KCu2Mg2V3O12 (space group C2/c)
functional: r2SCAN+U
closest V–O contact distance: 1.67 Å
closest Cu–O contact distance: 1.92 Å
closest Mg–O contact distance: 2.03 Å
closest K–O contact distance: 2.63 Å

Y2Pd3AlSi4 (space group P-4m2)
functional: r²SCAN
closest Pd–Si contact distance: 2.40 Å
closest Al–Si contact distance: 2.54 Å
closest Y–Si contact distance: 3.02 Å

Na3SbF6 (space group P21/c)
functional: r²SCAN
closest Sb–F contact distance: 2.18 Å
closest Na–F contact distance: 2.20 Å

RbNa(O2)2 (space group P-1)
functional: r²SCAN
d_NN(O–O): 1.33 Å
closest Na–O contact distance: 2.37 Å
closest Rb–O contact distance: 2.79 Å

MnSe4Y2 (space group Fd-3m, No. 227)
functional: r2SCAN+rVV10
closest Mn–Se contact distance: 2.56 Å
closest Y–Se contact distance: 2.85 Å

Ba2Ga7Si (space group P-4m2, No. 115)
functional: r²SCAN
d_NN(Ga–Ga): 2.62 Å
closest Ga–Si contact distance: 2.64 Å
closest Ba–Ga contact distance: 3.48 Å

MgNiO3 (space group R-3, No. 148)
functional: r2SCAN+U
closest Ni–O contact distance: 1.86 Å
closest Mg–O contact distance: 1.99 Å

Al3Au4Sc2 (space group Cmce, No. 64)
functional: r²SCAN
closest Au–Al contact distance: 2.52 Å
closest Sc–Au contact distance: 2.97 Å